| Formula | Symmetry | Theory | Unit cell volume [Å³] | Number of atoms in the cell |
|---|---|---|---|---|
| C18H10Cl2Sb2 | P21/c | rVV10 | 843.9 | 64 |